First-principles data

We ran DFT (PBEsol) on ordered Cd0.5Zn0.5Te in P-4m2, #115 and found that its conventional cell volume is 122.8 Å³ and its number of atoms in the cell is 4.

When manganese aluminum in P4/mmm, #123 is calculated with hybrid DFT (HSE06) (remark: doubtful), the conventional cell volume is 29.84 Å³ and the number of atoms in the cell is 2.

We ran hybrid DFT (HSE06) on PtHg8 in I4/mmm and found that its conventional cell volume (18 atoms) is 398.7 Å³.

When Cs2Cd2SPo2 in C2/m, #12 is calculated with DFT (r2SCAN), the conventional cell volume is 559.2 Å³ and the number of atoms in the cell is 14.

We ran r2SCAN+U on NiMn2F6 in C2/c, #15 and found that its conventional cell volume is 441.0 Å³ and its number of formula units Z is 4.

When YAl2B2N5 in Imm2, #44 is calculated with hybrid DFT (HSE06), the conventional cell volume (20 atoms) is 187.9 Å³ and the volume per atom is 9.394 Å³.

When half-Heusler HoNiSb is calculated with DFT (PBE), the conventional cell volume (Z = 4) is 254.0 Å³.

When Ba2CaNpO6 in P2_1/c, #14 is calculated with r2SCAN+U, the conventional cell volume (20 atoms) is 323.6 Å³.

When ZnBi2TiO6 in Amm2 is calculated with DFT (PBE), the conventional cell volume is 311.0 Å³ and the number of atoms in the cell is 20.

We ran DFT (PBEsol) on GaAlO3 in R3, #146 and found that its conventional cell volume (hexagonal axes) is 286.1 Å³ and its number of formula units Z is 6.

We ran DFT (r2SCAN) on Li2CdZrSe4 in P2/m, #10 and found that its conventional cell volume (8 atoms) is 171.9 Å³.

When TiPtNi2 in Cmcm, #63 is calculated with EAM (force field), the conventional cell volume (Z = 4) is 211.2 Å³ and the volume per atom is 13.20 Å³.

When Nb4AlGeC2 in P-6m2, #187 is calculated with DFT (PBEsol), the conventional cell volume is 113.5 Å³ and the number of formula units Z is 1.

We ran DFT (PBE) on CrTiF5 in C2/m, #12 and found that its conventional cell volume (Z = 2) is 209.6 Å³.

When NbVCl6 in I4/mmm, #139 is calculated with DFT (r2SCAN) (remark: not the ground state), the conventional cell volume (16 atoms) is 461.1 Å³.

When Ti2RhPt6 in C2/m, #12 is calculated with DFT (r2SCAN), the conventional cell volume (Z = 2) is 270.0 Å³.

When silver is calculated with WC, the conventional cell volume (4 atoms) is 67.41 Å³ and the volume per atom is 16.85 Å³.

We ran DFT (PBE) on calcium bromide chloride in P2_1/c, #14 and found that its conventional cell volume is 431.3 Å³ and its number of formula units Z is 4.

We ran PET-OMat-S (machine-learned potential) on ordered Na0.6Li0.4Cl in C2/m, #12 and found that its conventional cell volume (20 atoms) is 414.1 Å³.

We ran DFT (PBEsol) on Cd5SSe3Te in I4mm, #107 and found that its conventional cell volume (20 atoms) is 460.7 Å³.

When PtPd5 in C2/m, #12 is calculated with EAM (force field), the conventional cell volume is 175.3 Å³ and the number of atoms in the cell is 12.

When RbHf2Zr4As3Te6 in C2/m is calculated with DFT (r2SCAN), the conventional cell volume (32 atoms) is 1001 Å³.

We ran DFT (r2SCAN) on GdBeSi in I4_1md, #109 and found that its conventional cell volume is 214.6 Å³, its number of atoms in the cell is 12 and its volume per atom is 17.88 Å³.

We ran DFT (PBEsol) on rocksalt tin selenide and found that its conventional cell volume (Z = 4) is 211.0 Å³.